Zr3SeS in Cmcm, no. 63 | HSE06+D3(BJ) | E_mix (ref. Zr3Se2 and Zr3S2, both I4/mmm) 17.70 meV atom⁻¹